Computed values

According to BLYP, rock-salt ScS (space group Fm-3m) has a unit cell volume (Z = 4) of 150.1 Å³ and a volume per atom of 18.77 Å³.
According to r2SCAN+rVV10, Cd3GaSbTe3 (space group R3m, No. 160) has a volume of the unit cell (hexagonal axes) of 794.9 Å³ and a number of formula units Z of 3.
At the DFT (r2SCAN) level, ordered Ba0.5Sr0.5HfO3 (space group R3m, No. 160) (remark: doubtful) shows a volume of the unit cell (hexagonal axes) of 428.4 Å³, a number of atoms in the cell of 30 and a volume per atom of 14.28 Å³.
At the PET-OMAD-S+D3(BJ) (machine-learned potential) level, GaAlSb2 (space group P-4m2) shows a unit cell volume of 222.8 Å³, a number of atoms in the cell of 8 and a volume per atom of 27.85 Å³.
At the DFT (r2SCAN) level, Ba3TiO5 (barium titanium oxide) (space group P4/mmm, No. 123) shows a volume of the conventional unit cell of 149.8 Å³, a number of formula units Z of 1 and a volume per atom of 16.65 Å³.
At the DFT (PBEsol) level, Ca2SnVO6 (space group P4/mmm) shows a volume of the conventional unit cell of 118.8 Å³ and a number of atoms in the cell of 10.
At the PET-OMat-S (machine-learned potential) level, PtNiGe2 (space group Pm) shows a unit cell volume (16 atoms) of 245.1 Å³.
According to vdW-DF2, monoclinic CuO has a volume of the unit cell of 95.92 Å³ and a number of formula units Z of 4.
According to DFT (PBEsol), K2AuCuSe2 (potassium gold copper selenide) (space group C2/m, No. 12) has a volume of the unit cell (Z = 2) of 368.7 Å³ and a volume per atom of 30.72 Å³.
At the DFT (r2SCAN) level, CaAg2S2 (calcium silver sulfide) (space group I4_1/amd, No. 141) shows a cell volume of 432.6 Å³ and a number of atoms in the cell of 20.
According to r2SCAN+U, Mg3Mn3(AsO4)4 (space group P2_1/c, No. 14) has a volume of the conventional unit cell (52 atoms) of 663.0 Å³.
According to DFT (PBEsol), intermetallic Ag5Zn (space group Pmmm, No. 47) has a cell volume of 97.38 Å³ and a number of atoms in the cell of 6.